{"formula": "tetragonal Mg₂ZnN₂", "sg": "I4/mmm", "case": "zinc-on-nitrogen antisite defect, in equilibrium with the phases into which the crystal would decompose", "xc": "r2SCAN with HSE06 band edges", "remark": "further charges may be stable", "formation energy with Fermi level at valence band top (charge +3) [eV]": 0.82, "formation energy with Fermi level at valence band top (charge +2) [eV]": 1.54, "formation energy with Fermi level at valence band top (charge +1) [eV]": 2.58, "formation energy with Fermi level at valence band top (charge 0) [eV]": 3.87, "formation energy with Fermi level at valence band top (charge -1) [eV]": 5.69}
{"formula": "MgZn7Se8", "sg": "F-43m", "case": "Ti on Mg's site, in the growth that favours it most", "xc": "r2SCAN with HSE06 band edges", "remark": "further charges may be stable", "formation energy with Fermi level at valence band top (charge +2) [eV]": -1.38, "formation energy with Fermi level at valence band top (charge +1) [eV]": -0.59, "formation energy with Fermi level at valence band top (charge 0) [eV]": 1.03}
{"formula": "tetragonal ordered Al₂CSe₀.₅S₀.₅", "sg": "I4̄", "case": "selenium-on-sulfur antisite defect, in the growth that favours it most", "xc": "r2SCAN with HSE06 band edges", "formation energy with Fermi level at valence band top (charge 0) [eV]": -0.05}
{"formula": "tetragonal ZnBr₂", "sg": "I4₁/acd", "case": "substitutional manganese impurity at the zinc site, in the growth that favours it most", "xc": "r2SCAN+rVV10 with HSE06 band edges", "remark": "further charges may be stable", "formation energy with Fermi level at valence band top (charge -1) [eV]": 4.64, "formation energy with Fermi level at valence band top (charge -2) [eV]": 9.02}
{"formula": "BiCuS2", "sg": "Pnma", "case": "Bi vacancy, in the growth that favours it most", "xc": "r2SCAN+rVV10 with HSE06 band edges", "remark": "further charges may be stable", "formation energy with Fermi level at valence band top (charge +2) [eV]": 2.00, "formation energy with Fermi level at valence band top (charge +1) [eV]": 1.81, "formation energy with Fermi level at valence band top (charge -1) [eV]": 2.96, "formation energy with Fermi level at valence band top (charge -3) [eV]": 3.79}
{"formula": "huntite CaMg₃(CO₃)₄", "case": "substitutional lithium impurity at the calcium site, in the growth that favours it most", "xc": "r2SCAN with HSE06 band edges", "remark": "further charges may be stable", "formation energy with Fermi level at valence band top (charge 0) [eV]": 1.19, "formation energy with Fermi level at valence band top (charge -1) [eV]": 2.96}
{"formula": "monoclinic Zn₃TeS₂", "sg": "Cc", "case": "substitutional fluorine impurity at the sulfur site, site 4a at 0.4 0.26 0.64, in the growth that favours it most", "xc": "r2SCAN with HSE06 band edges", "remark": "further charges may be stable", "formation energy with Fermi level at valence band top (charge +1) [eV]": -0.19, "formation energy with Fermi level at valence band top (charge -1) [eV]": 3.34}
{"formula": "Zr(PO4)F", "sg": "C2/c", "case": "F on O's site, site 8f at 0.16 0.01 0.41, in the growth that favours it most", "xc": "r2SCAN with HSE06 band edges", "formation energy with Fermi level at valence band top (charge +1) [eV]": -2.81, "formation energy with Fermi level at valence band top (charge 0) [eV]": 2.32, "formation energy with Fermi level at valence band top (charge -1) [eV]": 6.14}